RbLiZnSe2 (I-4m2) was studied in PBEsol+D3 (remark: doubtful), where its hole effective mass mh* harmonically averaged over directions equals 0.531 mₑ. C₆H₄Br₂O₂S (Pc, No. 7) ((001) biaxial strain, ε = -2%) was studied in r2SCAN+D3(BJ)-ATM, where its hole effective mass mh* harmonically averaged over directions equals 4.282 mₑ, its strain energy Es equals 0.676 meV atom⁻¹ and its avg. in-plane stress (+ = tension) equals -0.417 GPa. Nb₂La₂SrO₉ (I4/mmm, No. 139) was studied in rMS-RPBEl, where its hole effective mass mh* harmonically averaged over directions equals 2.401 mₑ. Within DFT (r2SCAN), TlY₂RbTe₄ (P6̄m2, No. 187) is found to have a hole effective mass mh* harmonically averaged over directions of 0.572 mₑ. Cs4CdZnSi2 (C2/m) was studied in DFT (r2SCAN), where its hole effective mass mh* harmonically averaged over directions equals 0.626 mₑ. RbBrF (I4/mmm, No. 139) was studied in DFT (PBEsol), where its hole effective mass mh* harmonically averaged over directions equals 2.083 mₑ, its modulus of rigidity (Hill average) equals 8.55 GPa, its E_Hill equals 22.64 GPa, its elastic stiffness coefficient c11 equals 31.36 GPa and its elastic stiffness coefficient c12 equals 12.59 GPa. Within rVV10, NaSnCl3 (Cmc21) (remark: doubtful) is found to have a hole effective mass mh* harmonically averaged over directions of 1.405 mₑ. Within PBEsol+D3, Zn₃BeTeS₃ (Cm, No. 8) is found to have a hole effective mass mh* harmonically averaged over directions of 0.346 mₑ. Cs2BaPb2Te4 (C2/m) was studied in DFT (r2SCAN), where its hole effective mass mh* harmonically averaged over directions equals 1.137 mₑ. Within BEEF-vdW, BeAg2SnTe3S (P1) is found to have a hole effective mass mh* harmonically averaged over directions of 0.229 mₑ and a mixing energy relative to BeAg₂SnS₄ and BeAg₂SnTe₄ in the I4̄ structure of 14.03 meV atom⁻¹. Within AM05, YCaPS (R3m, No. 160) is found to have a hole effective mass mh* harmonically averaged over directions of 0.427 mₑ. InAgMg₂Te₄ (I4̄2m, No. 121) was studied in DFT (LDA), where its hole effective mass mh* harmonically averaged over directions equals 0.227 mₑ. Sr2LaTaO6 (C2/m) (-1% biaxial strain in the (001) plane) was studied in DFT (PBEsol), where its hole effective mass mh* harmonically averaged over directions equals 3.039 mₑ, its strain energy Es equals 1.714 meV atom⁻¹ and its avg. in-plane stress (+ = tension) equals -1.723 GPa. C₁₄H₂₆NiO₆ (P1̄, No. 2) was studied in hybrid DFT (HSE06) (remark: doubtful), where its hole effective mass mh* harmonically averaged over directions equals 4.694 mₑ. Within r2SCAN+rVV10, ordered Cs₁.₅K₀.₅Pb₂O₃ (R3, No. 146) is found to have a hole effective mass mh* harmonically averaged over directions of 0.374 mₑ and a mixing energy relative to K₂Pb₂O₃ and Cs₂Pb₂O₃ in the I213 structure of 12.70 meV atom⁻¹. Within DFT (LDA), AuPF₆ (Fm3̄m, No. 225) (remark: doubtful) is found to have a hole effective mass mh* harmonically averaged over directions of 3.295 mₑ. Within rev-vdW-DF2, TlH2N (P21/m) (+1.5% biaxial strain in the (001) plane, other dimensions held) (remark: doubtful: a control may not isolate what it is meant to, or may not be quite as described) is found to have a hole effective mass mh* harmonically averaged over directions of 0.885 mₑ, a strain energy Es of 0.280 meV atom⁻¹ and an avg. in-plane stress (+ = tension) of 0.513 GPa. Within DFT (r2SCAN), ordered K₀.₅Li₀.₅BeAs (P3̄m1, No. 164) is found to have a hole effective mass mh* harmonically averaged over directions of 0.354 mₑ. A 2D slab of ordered GeS₀.₅Te₀.₅ (Pmc2₁, No. 26) (1 layer thick) was studied in rVV10, where its hole effective mass mh* harmonically averaged over directions equals 0.359 mₑ. Within DFT (LDA), a 2D slab of CdI2-type calcium iodide (2L) is found to have a hole effective mass mh* harmonically averaged over directions of 3.553 mₑ. Cu₂CsP (I4₁/amd, No. 141) (at a pressure of 1 GPa) was studied in hybrid DFT (HSE06) (remark: doubtful), where its hole effective mass mh* harmonically averaged over directions equals 0.855 mₑ. Within DFT (PBEsol), ordered Rb₀.₅K₀.₅NbO₃ (Amm2, No. 38) (2/2 superlattice) (remark: doubtful) is found to have a hole effective mass mh* harmonically averaged over directions of 1.593 mₑ. Within DFT (PBEsol), PdLi₂S₂ (Cmc2₁, No. 36) is found to have a hole effective mass mh* harmonically averaged over directions of 0.878 mₑ, a modulus of rigidity (Hill average) of 14.83 GPa, an E_Hill of 40.24 GPa and a νH of 0.357. KAuCl₄ (potassium tetrachloroaurate) (P2₁/c, No. 14) was studied in DFT (LDA) (remark: doubtful), where its hole effective mass mh* harmonically averaged over directions equals 2.375 mₑ.